We ran r²SCAN on Ru3Ti (P63/mmc, no. 194) and found that its volume of the conventional unit cell is 111.9 Å³ and its number of formula units Z is 2.